Simulation summary

* YBiB2O6 (R-3, No. 148): DFT-r2SCAN electron polaron coupling constant α 3.68, electron polaron binding energy 215 meV, m*_pol (electron) 2.5 m_e, hole Fröhlich parameter α_h 5.00, binding energy of the hole polaron 298 meV, effective mass of the hole polaron 8.1 m_e
* GaAgSeS (Cc, No. 9), at 300 kelvin: DFT-r2SCAN median mean free path (MFP) of heat-conducting phonons 6.3 nm, median group velocity of heat-carrying phonons 1.5 km/s, median lifetime of heat-carrying phonons 4.7 ps
* Sc2Ni2O7 (Fd-3m, No. 227), native scandium interstitial (Sc_i): r²SCAN with HSE06 band edges number of unpaired electrons (q = +3) 0.00, number of unpaired electrons (q = +2) 1
* La2Ba3Ge4 (P2_1/c, No. 14): DFT-r2SCAN V_zz(La) -8.30 ×10²¹ V/m², lanthanum electric field gradient (EFG) asymmetry parameter 0.13, La quadrupolar coupling magnitude 41.3 MHz, highest La NQR frequency 8.84 MHz